Calculations on the neutral Co vacancy in BaCo₂As₂O₈ [R-3] (in the cobalt-rich limit) with r²SCAN+U yield a total magnetic moment change ΔM of -1 Bohr magnetons.

With r2SCAN meta-GGA, we obtain for K2CrPu3O12 [C2/m] an effective mass m_n* for electrons 5° away from the a axis of 1.8 m₀, an electron effective mass along b of 2.5 m₀ and an electron effective mass at 5° from c* of 9.9 m₀.